Computed values

Task: estimate the r²SCAN+rVV10 result for trigonal MgS₁₆Ti₈ [P3̄m1].
Answer: real permittivity ε′ at 633 nm 7.6 and dielectric loss factor ε″ at 633 nm wavelength 12

Task: estimate the r²SCAN result for orthorhombic BGa₂Ir₃ [Pmm2].
Answer: real permittivity ε′ at 633 nm 1.5 and dielectric loss factor ε″ at 633 nm wavelength 16

Q: What does r²SCAN give for orthorhombic Ag₉Ca₃In₂ [Immm]?
A: The real permittivity ε′ at 633 nm is -17 and the dielectric loss factor ε″ at 633 nm wavelength is 10.

Task: estimate the r²SCAN result for tetragonal Ag₃Ba₂Sr [P4/mmm].
Answer: real permittivity ε′ at 633 nm 3.2 and dielectric loss factor ε″ at 633 nm wavelength 6.8